DFT results

Within r2SCAN+rVV10, Cu2TiSe3 (Pmmn, orthorhombic) is found to have a volume of the unit cell (Z = 2) of 256.3 Å³.
ThPtSn (F-43m, cubic) was studied in r²SCAN, where its unit cell volume (Z = 4) equals 314.0 Å³.